{"compound": "InGa3Se2S2", "space_group": "P3m1, no. 156", "method": "PET-OMat-S+D3(BJ) (machine-learned potential)", "volume of the conventional unit cell [Å³]": 193.5, "number of formula units Z": 1}
{"compound": "tantalum diphosphide", "space_group": "P6/mmm, no. 191", "method": "rev-vdW-DF2", "volume of the conventional unit cell (Z = 1) [Å³]": 44.35}
{"compound": "CaZn2P2", "space_group": "P-3m1, no. 164", "method": "PET-OMat-S (machine-learned potential)", "volume of the conventional unit cell (Z = 1) [Å³]": 96.99}
{"compound": "indium(III) sulfide", "space_group": "Cm, no. 8", "method": "SevenNet-0+D3(BJ) (machine-learned potential)", "volume of the conventional unit cell [Å³]": 253.9, "number of formula units Z": 2, "volume per atom [Å³]": 25.39}
{"compound": "hcp magnesium metal", "space_group": "P63/mmc, no. 194", "method": "MACE-MPA-0 (machine-learned potential)", "volume of the conventional unit cell (2 atoms) [Å³]": 45.51}
{"compound": "GaAlO3", "space_group": "R3, no. 146", "method": "RPBE+D3", "volume of the conventional unit cell (hexagonal axes, Z = 6) [Å³]": 292.7}
{"compound": "Ga6Cr4Se15", "space_group": "Cm, no. 8", "method": "r²SCAN", "volume of the conventional unit cell (50 atoms) [Å³]": 1180}
{"compound": "scheelite-type PbWO4", "space_group": "I41/a", "method": "r2SCAN, at 300 K with vibrations", "volume of the conventional unit cell (Z = 4) [Å³]": 367.7}